Computed values

## K$_3$Ba$_6$SbAs$_2$O$_3$ [C2/m, #12]
M06-SX results
computed bandgap energy: 0.99 eV

## CaMgPt [Pnma, #62]
r²SCAN results
compression modulus: 68 GPa

## MgPd$_5$ [Cmmm, #65], (001)-plane biaxial strain: +2.4%
EAM (force field) results
average volume per atom: 15.7 Å^3/atom

## Y$_3$Mg$_3$CuAuGa [P$\bar{6}$, #174]
r²SCAN results
Y 4d PDOS at E$_F$ (states/eV/Y atom): 1.07
Cu 3d PDOS at E$_F$ (states/eV/Cu atom): 0.052
Au 5d PDOS at E$_F$ (states/eV/Au atom): 0.050
Ga 4s PDOS at E$_F$ (states/eV/Ga atom): 0.020
Ga 4p PDOS at E$_F$ (states/eV/Ga atom): 0.53

## DyHg [Pm-3m]
r²SCAN results
absorption cross section per unit volume of a small sphere in water from 400 to 700 nm: 16 μm²/μm³
absorption cross section per unit volume of a small sphere in water from 700 to 1350 nm: 7.3 μm²/μm³

## Na$_2$LiInP$_2$ [Ibam, #72]
r²SCAN results
electron effective mass along the b axis: 0.49 m₀
electron mass parallel to the a-axis: 0.49 m₀
electron effective mass along c: 1.3 m₀

## Mn$_5$Si [Cmmm, #65]
optB88-vdW results
DOS within ~0.2 eV of E$_F$: 1.239 states/eV per atom
spin polarization P close to the Fermi level: 37.71 %
maximum local spin moment: 2.136 μ_B

## Ti$_2$Pd$_3$Au$_2$ [C2/m, #12]
r²SCAN results
Ti 3d PDOS at E$_F$ (states/eV/Ti atom): 1.37
Pd 4d PDOS at E$_F$ (states/eV/Pd atom): 0.24
Au 5d PDOS at E$_F$ (states/eV/Au atom): 0.11

## Sr$_2$RhGa$_7$ [P$\bar{4}$m2, #115]
r²SCAN results
Sr 4d PDOS at E$_F$ (states/eV/Sr atom): 0.38
Rh 4d PDOS at E$_F$ (states/eV/Rh atom): 0.92
Ga 4s PDOS at E$_F$ (states/eV/Ga atom): 0.062
Ga 4p PDOS at E$_F$ (states/eV/Ga atom): 0.31

## GdGa [Cmcm, #63]
r²SCAN results
Ga 4p PDOS per atom integrated over occupied states: 2.3
DOS-weighted average of E − E$_F$ over occupied Ga 4p states: -1.73 eV

## HfRhSn [P$\bar{6}$2m, #189]
r²SCAN results
Sn 5p PDOS per atom integrated over occupied states: 2.9
DOS-weighted average of E − E$_F$ over occupied Sn 5p states: -3.85 eV

## Zr$_2$TiS$_3$Se$_3$, 2D form
TM results
computed largest spacing between adjacent energy levels near the Fermi level: 0.433 eV
computed energy of the lowest unoccupied state relative to the highest occupied state: 0.433 eV

## La$_4$Rh$_2$Au$_5$ [P2/m, #10]
r²SCAN results
La 5d PDOS at E$_F$ (states/eV/La atom): 0.67
La 4f PDOS at E$_F$ (states/eV/La atom): 0.063
Rh 4d PDOS at E$_F$ (states/eV/Rh atom): 0.30
Au 5d PDOS at E$_F$ (states/eV/Au atom): 0.045

## Li$_2$Si [R$\bar{3}$m, #166]
r²SCAN results
absorption cross section per unit volume of a small sphere in water from 400 to 700 nm: 24 μm²/μm³
absorption cross section per unit volume of a small sphere in water from 700 to 1350 nm: 9.2 μm²/μm³

## Ta$_5$Ge$_{2.25}$Ga$_{0.75}$ [I4/mcm, #140], randomly mixed alloy
r²SCAN results
energy of mixing: -5.5 meV/atom
alloy interaction parameter: -0.078 eV per shared site
density: 14.1 g/cm^3
unit-cell volume increase over the Vegard value: -0.1 %

## LiBi$_2$IrO$_6$ [P2$_1$/c, #14]
HSE06 results
computed bandgap energy: 1.32 eV

## ScSbSe$_3$ [R3m, #160], point defect N$_\text{Se}$, on the 3a site, fractional coordinates 0, 0, 0.38
HSE06 results
ε(0/1-) − E$_v$: 0.01 eV
E$_c$ − ε(0/1-): 1.23 eV

## Cs2MgTe2 [Ibam]
r2SCAN+rVV10 results
computed minimum direct band gap: 3.02 eV
computed band gap including spin-orbit coupling: 2.74 eV

## BaSrCa$_2$Rh [P4/mmm, #123]
r²SCAN results
total magnetic moment per atom: 0.21 Bohr magnetons per atom

## Ta4NbMn5 [P4/mmm]
r²SCAN results
stiffness matrix element C$_{11}$: 496 GPa
stiffness matrix element C$_{12}$: 127 GPa
stiffness matrix element C$_{13}$: 127 GPa
stiffness matrix element C$_{33}$: 495 GPa
stiffness matrix element C$_{44}$: 95.3 GPa
stiffness matrix element C$_{66}$: 95.7 GPa

## PdPtGe [P6$_3$mc, #186], (0001)-plane biaxial strain: +2.4%
PBEsol results
computed bandgap energy: 0.00 eV

## YSc$_3$Cu$_2$ [Pmc2$_1$, #26]
r²SCAN results
total magnetic moment per atom: 0.28 Bohr magnetons per atom

## CsRbSrH4 [Cmcm]
AM05 results
directional harmonic mean hole mass ⟨1/m$_h$*⟩⁻¹: 1.282 m₀

## D019 titanium trialuminide
HSE06 results
DOS within ~0.2 eV of E$_F$: 0.418 states/eV per atom

## (0 1 0)-oriented Mg$_3$Te$_2$Se surface [Cc, #9], outermost layer Mg, subsurface MgTeSe, from the bulk band edges
HSE06 results
surface electron affinity (EA): 3.08 eV

## Os(0001) (P6$_3$/mmc) on TiO$_2$(101) (P4$_2$/mnm)
r2SCAN+rVV10 results
shortest nearest-neighbor distance across the interface: 2.02 angstrom
interface dipole barrier: 0.331 eV

## Mg$_4$HgZnTe$_6$ [P3m1, #156]
B3LYP results
min. optical phonon freq. at Γ (imag. as negative): 19.98 cm⁻¹

## ordered Cd$_{0.5}$Zn$_{0.5}$S [P3m1, #156]
r2SCAN + SOC results
spin-splitting energy ΔE (VB): 0.00 meV
conduction-band spin splitting: 0.00 meV

## C$_{11}$H$_9$F$_2$N$_3$O [P$\bar{1}$, #2]
r2SCAN + SOC results
spin-splitting energy ΔE (VB): 0.00 meV
VB spin-splitting coefficient α: 0.00 eV Å
conduction-band spin splitting: 0.00 meV
linear spin-splitting coefficient of the conduction band: 0.00 eV Å

## Y$_2$Au$_4$Zn$_3$In [P$\bar{4}$m2, #115]
r²SCAN results
ε$_2$ at 3 eV excluding the intraband (Drude) term: 8.3
ε$_2$ at 5 eV excluding the intraband (Drude) term: 6.7

## La$_4$C$_2$Br$_5$ [Immm, #71]
r2SCAN+rVV10 results
fraction of daylight transmitted by a 10-nm-thick film: 53 %
hyperbolic bandwidth: 0.68 eV
average interband dielectric loss factor ε″ over the 800–2500 nm band: 1.7

## aluminum monoselenide [P6$_3$/mmc, #194]
AMSET without the carriers' screening of phonons (r2SCAN's bands fitted to HSE06's, with spin-orbit coupling) results
p-type carrier mobility at 600 K computed with AMSET: 25 cm²/(V s)
p-type PF_max (AMSET, 600 K): 7.9 μW/(cm K²)
AMSET thermopower at 600 K for 10¹⁹ cm⁻³ hole doping: 375 μV/K
p-type zT_max at 600 K for an assumed κ$_{lat}$: 0.39
second-best-axis μ$_p$ at 600 K computed with AMSET: 7 cm²/(V s)
inverse hole lifetime due to polar phonons in the impurity-free crystal at 600 K: 111.5 per ps